According to r²SCAN+rVV10 shifted to the HSE06 gap, K₂NaNbSe₄ (space group I4̄2m, no. 121) has a long-wavelength refractive index of 2.32, an ε_∞ of 5.36, a real refractive index (589 nm) of 2.60, a birefringence Δn at long wavelengths of 0.029, a birefringence at 589 nm of 0.017 and an absorption threshold for vertical transitions at α = 1 μm⁻¹ of 2.31 eV.
At the r²SCAN shifted to the HSE06 gap level, AgPaVS4 (space group Imma) shows a long-wavelength refractive index of 2.84, an ε_∞ of 8.07, a real refractive index (589 nm) of 3.33, a birefringence Δn at long wavelengths of 0.200, a birefringence at 589 nm of 0.406 and an absorption threshold for vertical transitions at α = 1 μm⁻¹ of 1.67 eV.
At the r²SCAN shifted to the HSE06 gap level, Ba₂Sr₂La₂Cu₆O₁₃ (space group Fmm2, no. 42) shows a long-wavelength refractive index of 2.43, an ε_∞ of 5.91, a real refractive index (589 nm) of 2.78, a birefringence Δn at long wavelengths of 0.571, a birefringence at 589 nm of 0.929 and an absorption threshold for vertical transitions at α = 1 μm⁻¹ of 2.45 eV.
According to r²SCAN shifted to the HSE06 gap, AuIrSe4 (space group P2/m) has a long-wavelength refractive index of 3.91, an ε_∞ of 15.3, a real refractive index (589 nm) of 4.70, a birefringence Δn at long wavelengths of 0.762, a birefringence at 589 nm of 1.453 and an absorption threshold for vertical transitions at α = 1 μm⁻¹ of 1.31 eV.
According to r²SCAN+U shifted to the HSE06 gap, Li₂PbVCl₆ (space group R3, no. 146) has a long-wavelength refractive index of 1.88, an ε_∞ of 3.54, a real refractive index (589 nm) of 1.93, a birefringence Δn at long wavelengths of 0.011, a birefringence at 589 nm of 0.011 and a ν_d of 26.
At the r²SCAN+U shifted to the HSE06 gap level, MgFe₂O(PO₄)₂ (space group Pnma, no. 62) shows a long-wavelength refractive index of 1.82, an ε_∞ of 3.33, a real refractive index (589 nm) of 1.88, a birefringence Δn at long wavelengths of 0.058, a birefringence at 589 nm of 0.065 and a ν_d of 18.
According to r²SCAN shifted to the HSE06 gap, ordered Ag₂Se₀.₅S₀.₅ (space group P4mm, no. 99) has a long-wavelength refractive index of 2.72, an ε_∞ of 7.42, a real refractive index (589 nm) of 3.12, a birefringence Δn at long wavelengths of 0.185, a birefringence at 589 nm of 0.395 and an absorption threshold for vertical transitions at α = 1 μm⁻¹ of 2.45 eV.
According to r²SCAN+rVV10 shifted to the HSE06 gap, CsK₂OI (space group P4/mmm, no. 123) has a long-wavelength refractive index of 1.76, an ε_∞ of 3.10, a real refractive index (589 nm) of 1.82, a birefringence Δn at long wavelengths of 0.054, a birefringence at 589 nm of 0.002 and an absorption threshold for vertical transitions at α = 1 μm⁻¹ of 2.22 eV.
According to r²SCAN+rVV10 shifted to the HSE06 gap, C₇H₉N₃O₄ (space group P1̄, no. 2) has a long-wavelength refractive index of 1.87, an ε_∞ of 3.49, a real refractive index (589 nm) of 2.01, a birefringence Δn at long wavelengths of 0.678, a birefringence at 589 nm of 0.945 and an absorption threshold for vertical transitions at α = 1 μm⁻¹ of 3.02 eV.
According to r²SCAN+rVV10 shifted to the HSE06 gap, CsTiPS₅ (space group P1̄, no. 2) has a long-wavelength refractive index of 2.34, an ε_∞ of 5.48, a real refractive index (589 nm) of 2.64, a birefringence Δn at long wavelengths of 0.276, a birefringence at 589 nm of 0.528 and an absorption threshold for vertical transitions at α = 1 μm⁻¹ of 2.34 eV.
According to r²SCAN shifted to the HSE06 gap, FrK₂PtO₂ (space group Pnnm, no. 58) has a long-wavelength refractive index of 1.94, an ε_∞ of 3.76, a real refractive index (589 nm) of 1.95, a birefringence Δn at long wavelengths of 0.087, a birefringence at 589 nm of 0.136 and an absorption threshold for vertical transitions at α = 1 μm⁻¹ of 1.66 eV.
At the r²SCAN shifted to the HSE06 gap level, KLiSeF₆ (space group P312, no. 149) shows a long-wavelength refractive index of 1.57, an ε_∞ of 2.47, a real refractive index (589 nm) of 1.60, a birefringence Δn at long wavelengths of 0.011, a birefringence at 589 nm of 0.011 and a ν_d of 31.